r2SCAN+U gives neptunite (K0.5NaLi0.5FeTiSi4O12) an average QTAIM charge of K of 0.90 e, an average QTAIM charge of Na of 0.90 e, an average QTAIM charge of Li of 0.90 e, an average QTAIM charge of Fe of 1.51 e, an average QTAIM charge of Ti of 2.37 e and an average QTAIM charge of Si of 3.33 e.
r²SCAN gives LaMg6Sn2 [P4/mmm] an average QTAIM charge of La of 1.43 e, an average QTAIM charge of Mg of 0.51 e and an average QTAIM charge of Sn of -2.24 e.
r²SCAN gives YCu8Ag3 [R3m, No. 160] an average QTAIM charge of Y of 1.69 e, an average QTAIM charge of Cu of -0.16 e and an average QTAIM charge of Ag of -0.12 e.
r2SCAN+rVV10 predicts that CdGaBrCl4 [C2/m, No. 12] has an average QTAIM charge of Cd of 1.11 e, an average QTAIM charge of Ga of 1.64 e, an average QTAIM charge of Br of -0.47 e and an average QTAIM charge of Cl of -0.57 e.
r²SCAN predicts that Hf2TaNi9 [P4/mmm, No. 123] has an average QTAIM charge of Hf of 1.63 e, an average QTAIM charge of Ta of 1.35 e and an average QTAIM charge of Ni of -0.51 e.
r2SCAN+rVV10 predicts that C19H14N2O2 [P-1] has an average QTAIM charge of C of 0.19 e, an average QTAIM charge of H of 0.08 e, an average QTAIM charge of O of -1.21 e and an average QTAIM charge of N of -1.19 e.
r²SCAN gives hexagonal Be3N2 an average QTAIM charge of Be of 1.73 e and an average QTAIM charge of N of -2.59 e.
r²SCAN gives SbP2O6F [C2/c] an average QTAIM charge of Sb of 2.24 e, an average QTAIM charge of P of 3.88 e, an average QTAIM charge of O of -1.54 e and an average QTAIM charge of F of -0.77 e.
r²SCAN gives Ni5Te4 [I4/m] an average QTAIM charge of Ni of 0.09 e and an average QTAIM charge of Te of -0.11 e.
r²SCAN predicts that Sr2Ir2Si2B [C2/m, No. 12] has an average QTAIM charge of Sr of 1.40 e, an average QTAIM charge of Ir of -1.80 e, an average QTAIM charge of Si of 0.35 e and an average QTAIM charge of B of 0.10 e.
r2SCAN+U gives Na2NiFeF7 weberite an average QTAIM charge of Na of 0.92 e, an average QTAIM charge of Ni of 1.51 e, an average QTAIM charge of Fe of 2.14 e and an average QTAIM charge of F of -0.78 e.
r2SCAN+rVV10 gives Na5AuSb2 [R-3m] an average QTAIM charge of Na of 0.80 e, an average QTAIM charge of Au of -1.00 e and an average QTAIM charge of Sb of -1.51 e.
r²SCAN predicts that Ba4Zn3F14 [P-62m] has an average QTAIM charge of Ba of 1.73 e, an average QTAIM charge of Zn of 1.50 e and an average QTAIM charge of F of -0.81 e.
r2SCAN+rVV10 predicts that FrIrCl6 [R-3m, No. 166] has an average QTAIM charge of Fr of 0.91 e, an average QTAIM charge of Ir of 1.39 e and an average QTAIM charge of Cl of -0.38 e.
r²SCAN gives Y4Ga12Al [Im-3m] an average QTAIM charge of Y of 1.58 e, an average QTAIM charge of Ga of -0.62 e and an average QTAIM charge of Al of 1.10 e.
r²SCAN gives Mo2Pd6Ag [P-6m2, No. 187] an average QTAIM charge of Mo of 0.61 e, an average QTAIM charge of Pd of -0.22 e and an average QTAIM charge of Ag of 0.12 e.
r²SCAN predicts that Sc6SbP3S2 [C2/m] has an average QTAIM charge of Sc of 1.67 e, an average QTAIM charge of Sb of -1.50 e, an average QTAIM charge of P of -1.85 e and an average QTAIM charge of S of -1.49 e.
r2SCAN+rVV10 predicts that LiLaSb2 [P4/nmm, No. 129] has an average QTAIM charge of Li of 0.85 e, an average QTAIM charge of La of 1.54 e and an average QTAIM charge of Sb of -1.20 e.
r²SCAN predicts that MnRuAs [Pnma] has an average QTAIM charge of Mn of 0.89 e, an average QTAIM charge of Ru of -0.40 e and an average QTAIM charge of As of -0.49 e.
r²SCAN gives Ca3Lu4O9 [R3, No. 146] an average QTAIM charge of Ca of 1.57 e, an average QTAIM charge of Lu of 2.14 e and an average QTAIM charge of O of -1.47 e.
r²SCAN predicts that Sr2MgPt2Sn3 [Cm] has an average QTAIM charge of Sr of 1.36 e, an average QTAIM charge of Mg of 1.43 e, an average QTAIM charge of Pt of -1.86 e and an average QTAIM charge of Sn of -0.14 e.
r²SCAN gives Li2SrPbO4 [I-42m, No. 121] an average QTAIM charge of Li of 0.89 e, an average QTAIM charge of Sr of 1.60 e, an average QTAIM charge of Pb of 1.89 e and an average QTAIM charge of O of -1.32 e.
r²SCAN predicts that TaAgAl2 [P4/mmm, No. 123] has an average QTAIM charge of Ta of -0.25 e, an average QTAIM charge of Ag of -0.77 e and an average QTAIM charge of Al of 0.51 e.
r2SCAN+U predicts that Mn2Ti3Sn(PO4)6 [R3, No. 146] has an average QTAIM charge of Mn of 1.62 e, an average QTAIM charge of Ti of 2.28 e, an average QTAIM charge of Sn of 2.75 e, an average QTAIM charge of P of 3.91 e and an average QTAIM charge of O of -1.51 e.
r²SCAN gives Sc4Ni2Cu3 [P-3m1] an average QTAIM charge of Sc of 1.45 e, an average QTAIM charge of Ni of -1.50 e and an average QTAIM charge of Cu of -0.94 e.
r2SCAN+rVV10 gives PaNBr [R-3m, No. 166] an average QTAIM charge of Pa of 2.31 e, an average QTAIM charge of N of -1.67 e and an average QTAIM charge of Br of -0.65 e.
r²SCAN gives Pd3PtAl3Si [R3, No. 146] an average QTAIM charge of Pd of -1.33 e, an average QTAIM charge of Pt of -2.44 e, an average QTAIM charge of Al of 1.98 e and an average QTAIM charge of Si of 0.49 e.
r²SCAN predicts that BiSc2NbO8 [Cmmm, No. 65] has an average QTAIM charge of Bi of 2.65 e, an average QTAIM charge of Sc of 2.15 e, an average QTAIM charge of Nb of 2.93 e and an average QTAIM charge of O of -1.24 e.
r²SCAN gives KHg [P-1, No. 2] an average QTAIM charge of K of 0.71 e and an average QTAIM charge of Hg of -0.71 e.
r2SCAN+U gives FeV3Sb2(PO4)6 [P1] an average QTAIM charge of Fe of 2.03 e, an average QTAIM charge of V of 2.09 e, an average QTAIM charge of Sb of 2.10 e, an average QTAIM charge of P of 3.89 e and an average QTAIM charge of O of -1.50 e.
r²SCAN gives Ca2Pt4Ge3Sb [P-4m2, No. 115] an average QTAIM charge of Ca of 1.47 e, an average QTAIM charge of Pt of -1.09 e, an average QTAIM charge of Ge of 0.33 e and an average QTAIM charge of Sb of 0.42 e.
r²SCAN gives Y3Ir2Si [Pnma, No. 62] an average QTAIM charge of Y of 1.64 e, an average QTAIM charge of Ir of -2.59 e and an average QTAIM charge of Si of 0.26 e.